DFT results

When interstitial Te in MgCd7Te8 [F-43m] is calculated with r2SCAN+rVV10 with HSE06 band edges, the FWHM at 300 K of the luminescence from electron capture by a centre of charge +1 is 0.23 eV. When a Mg-on-Y substitution in beta-Y2Si2O7 is calculated with r2SCAN with HSE06 band edges (remark: further charges may be stable), the FWHM at 300 K of the luminescence from electron capture by a centre of charge 0 is 0.81 eV. When an As vacancy in Ca8AsP3I4 [R-3m, #166] is calculated with r2SCAN+rVV10 with HSE06 band edges (remark: further charges may be stable), the FWHM at 300 K of the luminescence from electron capture by a centre of charge +2 is 0.36 eV. When a S-on-N substitution in Mg2VN3 [Cmc21, #36] (site 8b at 0.15 0.18 0.58) is calculated with r2SCAN with HSE06 band edges (remark: further charges may be stable), the FWHM at 300 K of the luminescence from hole capture by a centre of charge 0 is 0.46 eV. We ran r2SCAN with HSE06 band edges on interstitial O in CuNbO3 [C2/m] and found that its FWHM at 300 K of the luminescence from electron capture by a centre of charge -1 is 0.44 eV. We ran r2SCAN+rVV10 with HSE06 band edges on a Zr-on-La substitution in La3CuSiSe7 [P63, #173] and found that its FWHM at 300 K of the luminescence from hole capture by a centre of charge 0 is 0.31 eV. We ran r2SCAN with HSE06 band edges on a Mg-on-Ga substitution in GaAlO3 [R32, #155] (remark: further charges may be stable) and found that its FWHM at 300 K of the luminescence from electron capture by a centre of charge 0 is 0.78 eV. When a Ta-on-U substitution in Li4UO5 [I4/m, #87] is calculated with r2SCAN with HSE06 band edges, the FWHM at 300 K of the luminescence from electron capture by a centre of charge 0 is 0.70 eV.